Calculated properties

[PBEsol+DMFT] nickel tin antimonide (Ni2SnSb) in Amm2: largest long-lived d-shell local moment in the paramagnetic state = 0.036 μ_B, maximum instantaneous local moment of a d shell = 0.957 μ_B, quasiparticle mass enhancement factor m*/m_b = 1.205
[r2SCAN] zirconium zinc antimonide (Zr5ZnSb9) in P4/n: V_zz at the Zn nucleus = -3.40 ×10²¹ V/m², η of the EFG at Zn = 0.00, modulus of the zinc nuclear quadrupole coupling e²Qq/h = 10.0 MHz, max. NQR freq. (Zn) = 3.01 MHz
[r2SCAN] YZr2Ga2 intermetallic in P4/mbm: ε_2 at 0.5 eV excluding the intraband (Drude) term = 50, ε_2 at 0.75 eV excluding the intraband (Drude) term = 49, ε_2 at 1 eV excluding the intraband (Drude) term = 33, ε_2 at 1.25 eV excluding the intraband (Drude) term = 26, ε_2 at 1.5 eV excluding the intraband (Drude) term = 21, ε_2 at 2 eV excluding the intraband (Drude) term = 12
[r²SCAN+U] corundum-type Nb2Co4O9: single-crystal elastic constant C11 = 277 GPa, single-crystal elastic constant C12 = 149 GPa, single-crystal elastic constant C13 = 116 GPa, single-crystal elastic constant C33 = 260 GPa, single-crystal elastic constant C44 = 39.8 GPa, single-crystal elastic constant C14 = 10.3 GPa
[r²SCAN+rVV10] amorphous Ge44Te32Se24 (remark: a learned potential made the glass): high-frequency dielectric constant ε_∞ = 14.8, ε_static = 30.7
[r2SCAN] lithium osmium oxide (Li5OsO5) in C2/m: electron effective mass m* = 1.80 m_e
[HSE06, as a correction to r²SCAN+rVV10] Na2GeTeO6 (0001) in P-31c: surface ionisation energy (IE) of the most stable crystal face calculated with HSE06 = 5.91 eV, surface HSE06 electron affinity = 0.72 eV
[HSE06+D3(BJ)] Sc3AsS2Se4 in Cm, +1.5% uniaxial strain along [010] (remark: without LO-TO splitting): maximum zone-center phonon frequency (no LO-TO splitting) = 340 1/cm